First-principles data

Au4Zn3Al [I4/mmm, #139] by r2SCAN => formation energy per atom -0.25 eV per atom
Mg3Si2 [P43212, #96] by r2SCAN => mean Mg Bader volume 6.9 Å3, mean Si Bader volume 36.5 Å3
Pd2ZrSb [P63/mmc] by r2SCAN => ε2 at 3 eV excluding the intraband (Drude) term 16, ε2 at 5 eV excluding the intraband (Drude) term 8.6
Rb2PdBrCl3 [Amm2] by r2SCAN+rVV10 => magnitude of CQ(Br) 296 MHz, highest NQR transition frequency for Br 148 MHz
AgIn5Se8 [P-42m, #111], Ag-on-In antisite defect (Ag_In), 1b (0.5 0.5 0.5), allowed μi giving the lowest defect E_form by r2SCAN+rVV10 with HSE06 band edges (remark: further charges may be stable) => ΔEf(q = -2) with the Fermi energy at the VBM 1.90 eV
Li2TlYBr6 [R3] by HSE06 => theoretical energy band gap 4.66 eV
ZrAg2 [P6/mmm] by r2SCAN => width of the hyperbolic frequency range 0.00 eV, interband ε2 averaged over 800–2500 nm 21
chalcopyrite AgInTe2, Ni dopant on an In site (Ni_In) by r2SCAN+rVV10 with HSE06 band edges => emission FWHM at room temperature for electron capture in charge state 0 0.20 eV
RhAu2In2Bi2 [C2/m, #12] by r2SCAN => closest Rh–In contact distance 2.71 Å, closest Rh–Bi contact distance 2.74 Å, closest Au–In contact distance 2.81 Å
reidite (ZrSiO4) [I41/a, #88], vacancy on the Si sublattice (V_Si) by HSE06 (remark: further charges may be stable) => transition level ε(3+/2+) measured down from the CBM 5.58 eV
ZnV2O4 [R3m, #160], spin-paired calculation by r2SCAN => theoretical energy band gap 0.00 eV
CaNiRu [Imma, #74] by r2SCAN => site-projected magnetic moment of Ca -0.04 Bohr magnetons, site-projected magnetic moment of Ni 0.58 Bohr magnetons, site-projected magnetic moment of Ru 0.33 Bohr magnetons
SrF2 (110) (Fm-3m) on TiAl (110) (P4/mmm) by r2SCAN+rVV10 (remark: this method missed its lab check) => bulk static dielectric constant of the film material along the film normal 6.49, surface-normal component of the film material's bulk electronic dielectric tensor 2.18
SrLa2Zn6 [P6/mmm, #191] by r2SCAN => magnitude of CQ(La) 4.46 MHz, highest NQR transition frequency for La 0.956 MHz, electric field gradient Vzz at Zn 8.67 ×10²¹ V/m², ηQ(Zn) 0.22, magnitude of CQ(Zn) 25.6 MHz, highest NQR transition frequency for Zn 7.60 MHz
amorphous Si49C23N19H9 at 2.643 g/cm³ by r2SCAN+rVV10 (remark: a learned potential made the glass) => harmonic lattice specific heat CV at 100 K 0.182 J/(g K), harmonic lattice specific heat CV at 150 K 0.352 J/(g K), harmonic lattice specific heat CV at 200 K 0.510 J/(g K), harmonic lattice specific heat CV at 250 K 0.645 J/(g K), harmonic lattice specific heat CV at room temperature 0.755 J/(g K), harmonic lattice specific heat CV at 400 K 0.914 J/(g K)
GaSb/In0.9375Al0.0625As0.6875Sb0.3125 heterojunction grown on GaSb(001) by HSE06 with spin–orbit coupling => barrier height for electrons going from GaSb to In0.9375Al0.0625As0.6875Sb0.3125 -0.738 eV, barrier height for holes going from GaSb to In0.9375Al0.0625As0.6875Sb0.3125 0.268 eV, theoretical energy gap of GaSb 0.589 eV